First-principles data

rhombohedral Ba2BiSbO6 (#148), F_O, growth conditions most conducive to defect formation / r²SCAN with HSE06 band edges / formation energy with Fermi level at valence band top (charge +1): -0.62 eV / formation energy with Fermi level at valence band top (charge 0): 2.21 eV / formation energy with Fermi level at valence band top (charge -1): 4.23 eV
Ag2Cd3P10 (R3m) / r²SCAN + spin-orbit coupling / valence spin splitting: 22 meV / conduction spin splitting: 0.00 meV
monoclinic Sr2ZnInN (#11) / r²SCAN+rVV10 / unscreened plasma energy of free electrons: 3.06 eV / least unscreened plasma energy over polarisations: 0.77 eV / lowest plasmon: 9.29 eV / sunlight absorbed by an opaque piece: 54 % / daylight through a 10 nm film: 48 % / width of hyperbolic range: 0.49 eV
triclinic C9H5N (#2), (010) in-plane biaxial strain of +3% / r²SCAN+rVV10 (remark: doubtful: the cell may not be fully relaxed) / calculated smallest direct gap: 3.119 eV
monoclinic CaMnF5 (#15) / r²SCAN+U / elastic constant (C46): -7.6 GPa
Ti2IrNiCu2Al2 (P-4m2), neutral Al-on-Ir antisite, 32-atom cell, from the pure elements / TM (remark: doubtful: it includes the strain energy of another functional's geometry) / formation energy: 1.7 eV
ScCoAl (Amm2) / r2SCAN / electrons per atom (filled shells, Sc 3d): 1.9 / band centre from the Fermi level (filled shells, Sc 3d): -1.84 eV / electrons per atom (filled shells, Co 3d): 7.8 / band centre from the Fermi level (filled shells, Co 3d): -2.27 eV / electrons per atom (filled shells, Al 3p): 2.6 / band centre from the Fermi level (filled shells, Al 3p): -3.06 eV
In3GaAl2N6 (P3m1), -2.4% biaxial strain in the (0001) plane / r2SCAN / energy relative to the unstrained cell: 16.02 meV/atom / mean in-plane stress, positive in tension: -8.465 GPa
In3GaTe4, 2D sheet / r2SCAN (remark: doubtful) / ionization energy: 5.6 eV
hexagonal Zr3PdAl3Ge2 (#189) / r2SCAN (remark: metallic, and in good metals electrons carry most of the heat) / bulk over shear modulus: 2.77 / longitudinal sound speed: 5.50 km/s / transverse sound speed: 2.71 km/s / mean sound speed: 3.05 km/s / Debye temperature: 350 K / minimum lattice thermal conductivity: 0.90 W/(m K)
PbGe4O9 (P321) / HSE06 / calculated band gap: 5.1 eV
monoclinic ZrAsO4 (#8), temp. 600 K / r2SCAN / median speed (heat carriers along the best direction): 2.3 km/s / median lifetime (heat carriers along the best direction): 2.8 ps
cementite-type Cr3C (010)/trigonal Se (10-10) interface / r²SCAN+rVV10 (remark: this method failed a lab check: work of separation) / work of separation: 4.54 J/m²
Ti3WCN2 (Imm2) / BEEF-vdW (remark: doubtful: it includes the strain energy of another functional's geometry) / formation energy: -1.0 eV/atom
boron arsenide, diffusion of interstitial C, zinc-blende, doubly negative / CCSD(T) embedded in RPA+ (remark: In earlier runs, with structures that HSE06 relaxed itself, its barrier was 1.44 eV, so r2SCAN's may not suit this or the later methods; HSE06's own value at that k-point differs by 0.49 eV from that with the cell's usual sampling, so the defect's levels disperse or its state differs; The program warned of gap_may_close; The region's orbitals weren't clearly set apart from the rest in both structures, so the two regions may not be alike; The program warned of embedding_orbital_count_uncertain and gap_may_close; this method missed its lab check) / migration barrier (at least along [0 0 1]): 1.40 eV
monoclinic Mg2TeSe (#8) / r²SCAN and r²SCAN+rVV10 (remark: signs depend on the cell's orientation) / Pockels coefficient (r23): 0.64 pm/V / Pockels coefficient (r42): 0.53 pm/V / Pockels coefficient (r11): -0.53 pm/V / Pockels coefficient (r31): 0.36 pm/V / Pockels coefficient (r53): 0.34 pm/V / Pockels coefficient (r21): 0.31 pm/V